DFT results

formula	functional	remark	result
Cu (110) on a MnPd (110) substrate, coincidence cell 2	r²SCAN+rVV10	-	interface separation energy 3.07 J/m^2; closest atomic contact across the interface 2.39 angstrom; work function difference (Cu minus MnPd) 0.358 eV
MgV$_{2}$O$_{6}$ (201) on a cubic HfO$_{2}$ (111) substrate	r²SCAN+rVV10	-	interface separation energy 1.04 J/m^2; closest atomic contact across the interface 1.97 angstrom; interfacial dipole 0.77 eV
P4/nmm BiOBr(001) on P63/mmc MoSe2(0001)	r²SCAN+rVV10	-	interface separation energy 0.259 J/m^2; closest atomic contact across the interface 3.69 angstrom; interfacial dipole -0.0202 eV
F-43m CdSe(110) on R3m GeTe(11-20)	r²SCAN+rVV10	-	interface separation energy 0.669 J/m^2; closest atomic contact across the interface 2.76 angstrom; interfacial dipole -0.0452 eV
CrB (010) on a MgO (100) substrate	r²SCAN+rVV10	this method failed a lab check: work of separation	interface separation energy 3.11 J/m^2
TiW (111) [bcc (111)] on a CaZn$_{2}$P$_{2}$ (0001) substrate	r²SCAN+rVV10	this method failed a lab check: work of separation	interface separation energy 2.90 J/m^2
CoSi$_{2}$ (110) on a ZrPtGe (100) substrate	r²SCAN+rVV10	-	interface separation energy 3.85 J/m^2; closest atomic contact across the interface 2.42 angstrom; work function difference (CoSi$_{2}$ minus ZrPtGe) 1.37 eV
hexagonal C (0001) on a K$_{2}$S (111) substrate	r²SCAN+rVV10	this method failed a lab check: work of separation	interface separation energy 0.239 J/m^2
I-42d CuGaTe2(110) on F-43m GaSb(110)	r²SCAN+rVV10	-	interface separation work (W$_{sep}$) 1.13 J/m^2; minimum atom–atom separation across the interface 2.52 angstrom; interfacial dipole 0.07 eV
orthorhombic perovskite BaTiO$_{3}$ (010) on an AgGaS$_{2}$ (101) substrate	r²SCAN+rVV10	-	interface separation energy 0.80 J/m^2; closest atomic contact across the interface 1.85 angstrom; interfacial dipole -1.09 eV
Fdd2 Ba3P4(010) on Cmcm CaPtO3(010)	r²SCAN+rVV10	-	interface separation energy 2.70 J/m^2; closest atomic contact across the interface 1.70 angstrom; interfacial dipole -4.45 eV
Im-3m Ta(100) on Pnma SrGd2O4(001)	r²SCAN+rVV10	this method failed a lab check: work of separation	interface separation energy 2.06 J/m^2